1. Cs₂TlYCl₆ (space group No. 14): r²SCAN+SOC valence spin splitting 0.00 meV, valence spin splitting coefficient α 0.00 eV Å, conduction spin splitting 0.00 meV, conduction spin splitting coefficient α 0.00 eV Å
2. CoRh₃ (space group No. 44): r²SCAN reflectance (450 nm) 72 %, reflectance (550 nm) 73 %, reflectance (633 nm) 74 %, reflectance (650 nm) 74 %
3. weberite-type Ag₂ZnFeF₇: r²SCAN+U mean on site force constant (Ag) 52 N/m, mean on site force constant (Zn) 172 N/m, mean on site force constant (Fe) 336 N/m, mean on site force constant (F) 103 N/m
4. CaMg₂Cu₂Si₂ (space group No. 166): r²SCAN colour CIELAB (L*) 72, colour CIELAB (a*) 3, colour CIELAB (b*) -11, colour CIELAB (C*) 12